First-principles data

La2SiO4Se (Pbcm), N-on-O substitution, at (0.45, 0.23, 0.62) on a 8e lattice site by r2SCAN with HSE06 band edges → N_unpaired (q = +1) 0.00, N_unpaired (q = 0) 1, N_unpaired (q = -1) 0.00
α-quartz SiO2, Cr-on-Si substitution by r2SCAN with HSE06 band edges → N_unpaired (q = +2) 0.00, N_unpaired (q = +1) 1, N_unpaired (q = 0) 2, N_unpaired (q = -1) 3, N_unpaired (q = -2) 4
ordered Mg0.25Cd0.5Zn0.25Se (I-4), Ni-on-Mg substitution by r2SCAN+rVV10 with HSE06 band edges → N_unpaired (q = +1) 3, N_unpaired (q = 0) 2, N_unpaired (q = -1) 1
Si, substitutional W dopant by r2SCAN with HSE06 band edges (remark: further charges may be stable) → N_unpaired (q = 0) 2
BaNb2O6 (Pbam), Ti-on-Nb substitution by r2SCAN with HSE06 band edges → N_unpaired (q = +2) 1, N_unpaired (q = +1) 0.00, N_unpaired (q = -1) 0.00
ordered Mg0.5Zn0.5Se (P-4m2), Fe-on-Mg substitution by r2SCAN+rVV10 with HSE06 band edges → N_unpaired (q = +1) 5, N_unpaired (q = 0) 4, N_unpaired (q = -1) 3
ordered Ga0.5Al0.5N (Pmc2_1), O-on-N substitution, site multiplicity 2, Wyckoff letter b, coordinates 0.5, 0.34, 0.87 by r2SCAN with HSE06 band edges (remark: further charges may be stable) → N_unpaired (q = +1) 0.00, N_unpaired (q = 0) 1
Ag2ZnSnTe4 (I-4), Zn-on-Sn antisite by r2SCAN+rVV10 with HSE06 band edges (remark: further charges may be stable) → N_unpaired (q = 0) 0.00, N_unpaired (q = -1) 1, N_unpaired (q = -2) 0.00
Pb2O3 (R-3), N-on-O substitution by r2SCAN+rVV10 with HSE06 band edges (remark: further charges may be stable) → N_unpaired (q = +2) 1, N_unpaired (q = +1) 0.00, N_unpaired (q = 0) 1, N_unpaired (q = -1) 0.00
Mg4Nb2O9 (P-3c1), F on O's site, site 6f at 0.29 0 0.25 by r2SCAN with HSE06 band edges (remark: further charges may be stable) → N_unpaired (q = +1) 0.00, N_unpaired (q = 0) 1
Bi2TeO6 (P21/c), Te vacancy by r2SCAN with HSE06 band edges → N_unpaired (q = -3) 1, N_unpaired (q = -6) 0.00
delafossite AgScO2, Ag-on-Sc antisite by r2SCAN with HSE06 band edges → N_unpaired (q = +2) 0.00, N_unpaired (q = +1) 1, N_unpaired (q = -1) 1, N_unpaired (q = -2) 0.00